DFT results

At the r2SCAN level, the (001) surface of BaSrTi2O6 (P4/mmm) (ending in TiO2 over SrO, from the bulk band edges) shows a CBM depth below vacuum of 4.40 eV.

According to r2SCAN, LaPdGa5 (P4/mmm) has a number of 5d electrons per lanthanum atom in filled states of 2.6, an occupied La 5d band center relative to the Fermi level of -2.91 eV, a number of 4f electrons per lanthanum atom in filled states of 0.2, an occupied La 4f band center relative to the Fermi level of -1.40 eV, a number of 4d electrons per palladium atom in filled states of 9.2 and an occupied Pd 4d band center relative to the Fermi level of -4.18 eV.

According to r2SCAN, the (11-20) face of rhombohedral CoCu6Al (R-3m) (film 6.0 angstroms in thickness) has a WF of 4.76 eV.

At the G0W0 from HSE06 level, monoclinic Pb2Nb2O3(SeO3)4 (C2/c) (geometry: r2SCAN) shows a theoretical energy band gap of 4.93 eV. In experiments on Pb2Nb2O3(SeO3)4 (monoclinic), the band gap is 3.15 eV.

According to r2SCAN, orthorhombic Sc5TiIn6 (Immm) has a B0 of 75 GPa.

At the r²SCAN+rVV10 level, monoclinic AgPbBr4 (P2_1/c) shows a hyperbolic bandwidth of 0.00 eV and an average interband dielectric loss factor ε″ over the 800–2500 nm band of 5.1.

According to r²SCAN+rVV10 with HSE06 band edges, Cr on Sn's site in BaAu2SnS4 (C2221) (remark: further charges may be stable) has an ε(0/-) − Ev of 0.79 eV and an Ec − ε(0/-) of 0.69 eV.

At the r2SCAN level, triclinic Cu2HgSiTe2Se2 (P1) shows a net magnetic moment μ of 0.00 μB/atom.

At the r2SCAN level, Ta2MoSi2C5 (P3m1) (P3m1 order with 43% unlike pairs) shows an atomic volume of 12.4 Å^3/atom.

According to AFQMC on the volume (with the RPA's size correction), CuAl3As2Se2 (P-4m2) has a bulk modulus from auxiliary-field quantum Monte Carlo of 78 GPa, a volume from auxiliary-field quantum Monte Carlo of 22.20 Å^3/atom and a relative change in cell volume on going from DFT to auxiliary-field QMC of -0.1 %.

At the r²SCAN+rVV10 level, F-43m CdS(100) on Pnma CsPbBr3(010) shows an ideal work of separation (W_sep) of 0.623 J/m^2, a d_min (film–substrate) of 2.76 Å and an interface dipole potential of -0.559 eV.

At the r2SCAN level, monoclinic Pb2P2S6 (P2_1/c) shows an elastic modulus c46 of -0.9 GPa.